{"compound": "BaY₂Se₃", "space_group": "P3̄m1", "method": "OFR2", "volume of the conventional unit cell (Z = 1) [Å³]": 157.9}